{"formula": "Al2Ga3AsSb4", "sg": "Imm2", "xc": "DFT-HSE06", "cell volume V [Å³]": 556.0, "number of atoms in the cell": 20}
{"formula": "NbCaBO", "sg": "Cmcm", "xc": "DFT-r2SCAN", "cell volume V [Å³]": 204.0, "number of formula units Z": 4}
{"formula": "MnMgTe2", "sg": "I-42d", "xc": "DFT-r2SCAN", "unit cell volume (16 atoms) [Å³]": 522.9}
{"formula": "AlPd2Te", "sg": "P4/nmm", "xc": "DFT-r2SCAN", "volume of the conventional unit cell [Å³]": 158.8, "number of formula units Z": 2}